DFT results

compound & symmetry & method & result \\
\hline
In3Ga2P2Sb3 & C2 & DFT (r2SCAN) & volume of the conventional unit cell (20 atoms) 571.4 Å³; volume per atom 28.57 Å³ \\
Cd2SnPbPAs3 & P1 & DFT (PBEsol) & volume of the unit cell 223.9 Å³; number of formula units Z 1; volume per atom 27.99 Å³ \\
Ti4GeSi7 & P-1 & DFT (r2SCAN) & unit cell volume (24 atoms) 345.8 Å³ \\
Ba2HfOS3 & Immm & MACE-MPA-0 (machine-learned potential) & cell volume V (Z = 2) 341.5 Å³ \\
Cs4V2O5 & C2/c & PBE+U & cell volume V (44 atoms) 1067 Å³ \\
NaHgP & P6_3mc & DFT (PBEsol) & unit cell volume (6 atoms) 151.9 Å³ \\
iron ditelluride & C2/m & r2SCAN+rVV10 & unit cell volume (6 atoms) 147.1 Å³; volume per atom 24.52 Å³ \\
vacancy-ordered double perovskite rubidium hexabromotellurate & - & B3LYP & cell volume (36 atoms) 1429 Å³ \\
BaCaZrTiO6 & F-43m & rigid-ion Morse (force field) & volume of the unit cell (40 atoms) 528.2 Å³ \\
Zr8Ir3Rh3Co2 & Cm & SevenNet-l3i5 (machine-learned potential) & unit cell volume (32 atoms) 580.1 Å³ \\
zinc metasilicate & Ibam & MACE-MPA-0 (machine-learned potential) & volume of the unit cell 581.0 Å³; number of atoms in the cell 40 \\
B2 ScAg & Pm-3m & PBE+rVV10L & cell volume V (Z = 1) 40.02 Å³ \\
GaAlAsSb & P3m1 & DFT (r2SCAN) & cell volume V (4 atoms) 103.3 Å³; volume per atom 25.83 Å³ \\
zinc-blende BeS & F-43m & r2SCAN+rVV10 & volume of the unit cell 114.6 Å³; number of formula units Z 4 \\
Y3In3AlGaN8 & Cm & DFT-LDA & volume of the conventional unit cell 385.8 Å³; number of atoms in the cell 32; volume per atom 12.06 Å³ \\
thallium bismuth telluride & R-3m & revPBE & unit cell volume (hexagonal axes, Z = 3) 453.2 Å³; volume per atom 37.77 Å³ \\
CaCr3O7 & Pmmn & PBE+U & conventional cell volume (22 atoms) 288.9 Å³ \\
NbGe5 & Cmcm & DFT (r2SCAN) & cell volume (24 atoms) 474.5 Å³; volume per atom 19.77 Å³ \\
W2Al3Si & C222_1 & DFT (r2SCAN) & volume of the unit cell 351.4 Å³; number of formula units Z 4 \\
HgCd2Te2S & Imm2 & r2SCAN+rVV10 & volume of the unit cell (Z = 2) 375.2 Å³ \\
TaNb2C2 & P4/mbm & AM05 & unit-cell volume 117.9 Å³; number of formula units Z 2; volume per atom 11.79 Å³ \\
AuGaTe2 & I-42d & r2SCAN+rVV10 & conventional cell volume 473.3 Å³; number of formula units Z 4; volume per atom 29.58 Å³ \\
VReSe3Te & Pm & r2SCAN+D3(BJ) & volume of the unit cell (Z = 1) 128.4 Å³ \\
CsNi2P2 & I4/mmm & DFT (r2SCAN) & cell volume (Z = 2) 209.6 Å³ \\